Computed values

Bi2Sn2Se5 [P-3m1] by r²SCAN+rVV10 -> vibrational entropy (50 K) 78.3 J/(mol K), vibrational entropy (100 K) 189.9 J/(mol K), vibrational entropy (200 K) 331.2 J/(mol K), vibrational entropy (298 K) 418.5 J/(mol K), vibrational entropy (600 K) 573.3 J/(mol K), vibrational entropy (1000 K) 687.6 J/(mol K)
Ni3B [Pnma] by r²SCAN -> vibrational entropy (50 K) 4.0 J/(mol K), vibrational entropy (100 K) 21.2 J/(mol K), vibrational entropy (200 K) 59.6 J/(mol K), vibrational entropy (298 K) 90.4 J/(mol K), vibrational entropy (600 K) 153.6 J/(mol K), vibrational entropy (1000 K) 202.8 J/(mol K); vs observed: standard entropy 87.9 J/(mol K) (orthorhombic, 298 K)
Zn3BeS4 [R3m] by r²SCAN -> vibrational entropy (50 K) 17.6 J/(mol K), vibrational entropy (100 K) 59.2 J/(mol K), vibrational entropy (200 K) 141.6 J/(mol K), vibrational entropy (298 K) 206.4 J/(mol K), vibrational entropy (600 K) 336.0 J/(mol K), vibrational entropy (1000 K) 435.2 J/(mol K)
CrVO5 [Pnma] by r²SCAN+U -> vibrational entropy (50 K) 8.4 J/(mol K), vibrational entropy (100 K) 31.5 J/(mol K), vibrational entropy (200 K) 84.0 J/(mol K), vibrational entropy (298 K) 128.1 J/(mol K), vibrational entropy (600 K) 227.5 J/(mol K), vibrational entropy (1000 K) 310.8 J/(mol K)